First-principles data

[r²SCAN+D3(BJ)] Ag2CdP2S6 (space group C2/c), sheet, 1 layer: cleaving energy = 0.35 J/m2
[rVV10] CaFAt (space group P4/nmm), sheet, 1 layer: cleaving energy = 0.31 J/m2
[PET-OMAD-S+D3(BJ) (machine-learned potential)] KPb2C2O6F (space group P63/mmc), free-standing 2D crystal, 2 layers: cleaving energy = 0.72 J/m2
[HSE06+D3] Mg2SeI2 (space group R-3m), sheet, 2 layers: cleaving energy = 0.16 J/m2
[rev-vdW-DF2] PtNb2S6 (space group C2/m), free-standing 2D crystal, 2 layers: cleaving energy = 0.39 J/m2
[vdW-DF-cx] LuHCl (space group R-3m), free-standing 2D crystal, 1 layer: cleaving energy = 0.34 J/m2
[r²SCAN+D3(BJ)] Bi3Se4 (space group R-3m), free-standing 2D crystal, 1 layer: cleaving energy = 0.30 J/m2
[vdW-DF] PbO (space group Pnma), sheet, 2 layers: cleaving energy = 0.29 J/m2
[PET-OMat-S+D3(BJ) (machine-learned potential)] In3Ga3STe5 (space group Cm), free-standing 2D crystal, 2 layers: cleaving energy = 0.33 J/m2
[r²SCAN+D3(BJ)] NbAsSe5 (space group P21/m), free-standing 2D crystal, 1 layer: cleaving energy = 0.46 J/m2
[r²SCAN+D3(BJ)] BiIn3Te6 (space group P21/m), free-standing 2D crystal, 2 layers: cleaving energy = 0.36 J/m2
[HSE06+D3] ZrSe2 (space group P63mc), free-standing 2D crystal, 4 layers: cleaving energy = 0.24 J/m2
[r²SCAN+D3(BJ)] Sn3S5Se (space group P31m), free-standing 2D crystal, 2 layers: cleaving energy = 0.30 J/m2
[rev-vdW-DF2] Sb2S2Te (space group R-3m), free-standing 2D crystal, 1 layer: cleaving energy = 0.33 J/m2
[r²SCAN+D3(BJ)] Ga2S3 (space group Cmc21), sheet, 1 layer: cleaving energy = 0.31 J/m2
[MACE-MPA-0+D3(BJ) (machine-learned potential)] NaAlP2Se6 (space group C2), sheet, 3 layers: cleaving energy = 0.29 J/m2